AFQMC gives SnH3Cl in Cmc21 a cohesive energy (E<sub>coh</sub>) of 2.508 eV per atom.
Stillinger-Weber (force field) predicts that ordered Hg<sub>0.25</sub>Zn<sub>0.75</sub>Te<sub>0.25</sub>S<sub>0.75</sub> in #8 has a compression modulus of 78 GPa.
r²SCAN predicts that radium oxide in #194 (remark: doubtful) has a hole effective mass m<sub>h</sub>* harmonically averaged over directions of 1.107 m_e.
r²SCAN gives the Mg-Ga-Bi compound Mg<sub>6</sub>GaBi in #38 a gallium 4s density of states at the Fermi energy per eV per gallium atom of 0.050, a gallium 4p density of states at the Fermi energy per eV per gallium atom of 0.30, a bismuth 6s density of states at the Fermi energy per eV per bismuth atom of 0.030 and a bismuth 6p density of states at the Fermi energy per eV per bismuth atom of 0.17.
r²SCAN+rVV10 gives Co<sub>2</sub>Al<sub>9</sub>(001) deposited on PbF<sub>4</sub>(001) (remark: this method failed a lab check: work of separation) an ideal work of separation (W<sub>sep</sub>) of 7.66 J/m2.
the study of doping limits (r²SCAN, against HSE06's band edges) gives Ca<sub>3</sub>VN<sub>3</sub> (calcium vanadium nitride) in #63 a p-type pinning level E<sub>pin</sub> − E<sub>VBM</sub> of -0.08 eV and an E<sub>CBM</sub> − E<sub>pin</sub> for n-type doping of -0.52 eV.
r²SCAN gives C<sub>8</sub>K<sub>5</sub>N<sub>8</sub>Nb in #82 (remark: has imaginary modes) an electronic contribution to the dielectric constant of 2.88, a real part of the refractive index of 1.70, a linear birefringence of 0.041, a below-gap reflectance of 0.067, a high-frequency polarizability α<sub>∞</sub> of 35.3 Å³ per formula unit and a highest infrared-active longitudinal optical mode frequency of 2140 cm-1.
r²SCAN predicts that the Eu-Ni-In compound EuNiIn<sub>4</sub> in #63 has a fractional change in magnetic moment per fractional change in volume of 0.03 and a B of 61.4 GPa.
r²SCAN+rVV10 predicts that PaTe2Cl2 in C2/m has a net magnetic moment μ of 0.00 μ_B/atom.
r²SCAN with spin–orbit coupling predicts that Li<sub>5</sub>CrCl<sub>8</sub> (lithium chromium chloride) in #65 has a magnetization due to electron spin of 0.13 T.
r²SCAN+rVV10 predicts that Pt<sub>3</sub>InAs<sub>5</sub> (platinum indium arsenide) in #147 has a calculated bandgap of 0.00 eV.
r²SCAN predicts that the Sr-Pd-Ag-In compound SrPdAgIn in #160 has a heat of formation of -0.50 eV per atom.
HSE gives Sc4AlGa3 in Cm (at 20 GPa) an electronic DOS in a window of about ±0.2 eV centered on the Fermi energy of 0.724 states/eV per atom.
r²SCAN predicts that Bi2MgMnS4Cl2 in C2/m has a magnitude of the Mn spin magnetic moment with spin-orbit coupling of 4.29 μB.
LDA predicts that Zr<sub>2</sub>Pt<sub>2</sub>AlSb (zirconium platinum aluminum antimonide) in #122 (same cell size and shape as Zr<sub>2</sub>Ni<sub>2</sub>AlSb) has a calculated minimum direct energy gap of 1.202 eV.
r²SCAN gives the La-Pt-Ag compound La<sub>3</sub>Pt<sub>8</sub>Ag in #160 an unscreened intraband plasma energy of 3.45 eV, a minimum unscreened plasma energy over polarizations of 3.38 eV, an opaque-surface solar absorptance α<sub>sol</sub> of 43 %, a light transmittance τ<sub>v</sub> of a 10 nm layer of 22 %, a width of the energy range where the principal components of Re ε differ in sign of 0.00 eV and an average interband ε₂ between 800 and 2500 nm of 37.
r²SCAN gives C<sub>3</sub>LiN<sub>3</sub>O<sub>3</sub>Sr in #15 a specific heat c<sub>v</sub> at 298 K of 0.681 J/g·K.
a dielectric-dependent hybrid with spin–orbit coupling gives the interface of CaTiO<sub>3</sub> with LaAlO<sub>3</sub>, (001) orientation, at the in-plane lattice constant of LSAT (remark: this method failed a lab check: barrier for electrons) a CBO (second layer relative to the first layer) of 1.472 eV.
r²SCAN gives the Mn-Co-Ga compound MnCo<sub>3</sub>Ga<sub>2</sub> in #164 (remark: metallic, and in good metals electrons carry most of the heat) a B/G ratio of 2.08, a longitudinal elastic wave velocity (v<sub>l</sub>) of 5.71 km s⁻¹, a shear wave velocity of 3.09 km s⁻¹, a mean sound speed of 3.45 km s⁻¹, a Θ<sub>D</sub> of 454 K and a lower limit of lattice thermal conductivity of 1.3 W m⁻¹ K⁻¹.
r²SCAN predicts that ordered Hf<sub>0.5</sub>Zr<sub>1.5</sub>Si in #42 has a D(E<sub>F</sub>) with spin-orbit interaction of 0.44 per eV per atom and an E<sub>coh</sub> with spin-orbit coupling of 6.16 eV per atom.
HSE gives CsRbInSb2 in Cmcm a calculated bandgap of 1.02 eV.
RPBE predicts that a (010) slab of BiCHf<sub>3</sub> in #63 (remark: relaxed again to a b axis 10% longer than its try's) has a RPBE-calculated hydrogen adsorption energy ΔE_H* of -0.694 eV.
r²SCAN predicts that the Hf-Mo-Al compound Hf<sub>3</sub>MoAl<sub>2</sub> in #164 has a mean atomic volume of 18.5 Å^3/atom.
r²SCAN+U predicts that SrCoF5 in C2/c has an elastic stiffness constant C<sub>11</sub> of 137 GPa, an elastic stiffness constant C<sub>12</sub> of 19.0 GPa, an elastic stiffness constant C<sub>13</sub> of 49.4 GPa, an elastic stiffness constant C<sub>22</sub> of 111 GPa, an elastic stiffness constant C<sub>23</sub> of 47.8 GPa and an elastic stiffness constant C<sub>33</sub> of 99.9 GPa.